First-principles data

Q: What does DFT-r2SCAN give for Cu2Si (space group Cm)?
A: The distance between the nearest copper and silicon atoms is 2.40 angstrom.

Q: What does DFT-r2SCAN give for Ca2RhIrZn (space group #44)?
A: The site-averaged Rh spin moment (incl. induced contributions) is 0.31 μB and the site-averaged Ir spin moment (incl. induced contributions) is 0.25 μB.

Q: What does DFT-r2SCAN give for HoFe2Ge2 (space group #139)?
A: The Ho 5d orbital occupancy per atom is 2.3, the holmium 5d band centre (filled states only, Fermi level at zero) is -2.87 eV, the Fe 3d orbital occupancy per atom is 6.7, the iron 3d band centre (filled states only, Fermi level at zero) is -2.77 eV, the Ge 4s orbital occupancy per atom is 1.3 and the germanium 4s band centre (filled states only, Fermi level at zero) is -9.47 eV.

Q: What does DFT-r2SCAN give for Ru3Ir (space group #59)?
A: The Ru 4d PDOS at EF (states/eV/Ru atom) is 0.77 and the Ir 5d PDOS at EF (states/eV/Ir atom) is 0.55.

Task: estimate the r2SCAN+D3(BJ)-ATM result for Ba3HfZrTiO9 (space group #156).
Answer: average electronic part of the relative permittivity 4.847, directionally averaged long-wavelength refractive index 2.201 and double refraction (ne − no) -0.003

Task: estimate the DFT-HSE06 result for Al2GeSe (101) (space group #122) (a half layer of Al termination above Ge, from the bulk band edges).
Answer: valence band maximum below the vacuum level 5.32 eV

Task: estimate the r2SCAN shifted to the HSE06 gap result for potassium hydrogen selenite (space group #2).
Answer: direct optical absorption onset E_onset at 1 μm⁻¹ 5.98 eV, computed absorption onset energy minus bandgap 0.19 eV, direct optical absorption onset E_onset at 10 μm⁻¹ 6.29 eV, coefficient of direct absorption for 589 nm light 0.00 per μm and ideal solar cell efficiency for a 0.5 μm thick absorber with direct absorption only 0.0 %

Q: What does DFT-r2SCAN give for Hf4CNS2 (space group #164)?
A: The stiffness matrix element C11 is 304 GPa, the stiffness matrix element C12 is 114 GPa, the stiffness matrix element C13 is 125 GPa, the stiffness matrix element C33 is 337 GPa, the stiffness matrix element C44 is 140 GPa and the stiffness matrix element C14 is -0.2 GPa.